[r2SCAN] BaLaAg5Al5 [Pmmm]: energy above the convex hull = 40 meV atom⁻¹, energy of cohesion = 3.50 eV atom⁻¹, density of states at the Fermi energy = 0.38 per eV per atom, γ_bare = 10.8 mJ/(mol K²), crystallographic density D_x = 6.32 g/cm³